Computed values

Calculations on H$_{\mathrm{i}}$ in In$_{2}$BiTe$_{3}$ (P$\bar{3}$m1) with r2SCAN+rVV10 (remark: in a cell of 18 atoms) yield a H binding energy (one added atom) of -0.74 eV and a relaxation volume Ω$_{rel}$ of an interstitial hydrogen atom of 20.7 Å³.